Within r²SCAN, tetragonal LiCuMn₅Te₈ (#111) is found to have a V/N of 30.4 A^3/atom.
Within r²SCAN shifted to the HSE06 gap, NaBaP3O6N3H3 (C2/m) is found to have a n_b(589 nm) of 1.66, a refractive index at 589 nm at 5° to the c axis of 1.67 and a refractive index nearly perpendicular to (100) at a wavelength of 589 nm of 1.69.
The Nb 3d5/2 core level of orthorhombic copper niobate (#60) was studied in HSE06, where its E_B measured from E_VBM equals 202.98 eV.
Within r²SCAN shifted to the HSE06 gap, orthorhombic SmY₃V₄O₁₆ (#21) is found to have a long-wavelength refractive index of 2.02, an ε_inf of 4.09, a refractive index at 589 nm of 2.07, a long-wavelength refractive-index anisotropy of 0.167, a birefringence (λ = 589 nm) of 0.181 and an Abbe number V_d of 28.
Within PBEsol+DMFT, rhombohedral BaIrRh₂In₄ (#166) (+1.5% isotropic strain within the (112̄0) plane) is found to have a computed E_g of 0.00 eV.
monoclinic BiRuSe (#14) was studied in r²SCAN+SOC (remark: The undoped crystal's own electrons and holes change the coefficient by 10 μV/K or more up to 10¹⁹ per cm³ at 600 K and up to 10²⁰ at 900 K, and the second set's often at heavier doping and lower temperature too. Those values, of which some even have their sign reversed, hang on the gap, and on giving electrons and holes the same relaxation time. r2SCAN usually makes a gap too narrow. HSE06 gives these bands a gap of 0.80 eV), where its intrinsic electrical conductivity in the most conductive direction divided by the relaxation time at 300 K equals 0.00070 ×10¹⁸ per Ω m s, its intrinsic electrical conductivity in the most conductive direction divided by the relaxation time at 600 K equals 0.18 ×10¹⁸ per Ω m s, its intrinsic electrical conductivity in the most conductive direction divided by the relaxation time at 900 K equals 1.5 ×10¹⁸ per Ω m s, its undoped electrical conductivity normalised by relaxation time τ (second principal axis, 300 K) equals 0.00066 ×10¹⁸ per Ω m s, its undoped electrical conductivity normalised by relaxation time τ (second principal axis, 600 K) equals 0.15 ×10¹⁸ per Ω m s and its undoped electrical conductivity normalised by relaxation time τ (second principal axis, 900 K) equals 1.2 ×10¹⁸ per Ω m s.
trigonal Zn₂STe (#156) (-1.2% isotropic strain within the (112̄0) plane) was studied in Stillinger-Weber (force field), where its V/N equals 23.9 A^3/atom.
Neutral V_Cu in hexagonal Hf₂ZrCu₆ (#191) (Cu-rich) was studied in r²SCAN, where its defect formation energy (no ionic relaxation) equals 1.61 eV and its net magnetic moment change Δμ equals 0.0 μ_B.
largely disordered ScTa on amorphous HfO2 was studied in r²SCAN with HSE06 band edges (remark: a learned potential made the glass; doubtful), where its Schottky barrier to the valence band equals 4.435 eV.
Within r²SCAN, monoclinic La₃IrSi₃ (#12) is found to have a La-5d N(E_F) per eV per La atom of 0.69, a La-4f N(E_F) per eV per La atom of 0.078, an Ir-5d N(E_F) per eV per Ir atom of 0.52 and a Si-3p N(E_F) per eV per Si atom of 0.30.
cubic WCr₄Ga (#216) was studied in r²SCAN, where its reflectivity (450 nm) equals 62 %, its reflectivity (550 nm) equals 60 %, its reflectivity (633 nm) equals 62 % and its reflectivity (650 nm) equals 65 %.
Within PET-MAD-S 1.6 (machine-learned potential), triclinic In₂AlGaS₆ (#1) is found to have a lowest zone-center optical phonon frequency (negative if imaginary) of 54.67 1/cm.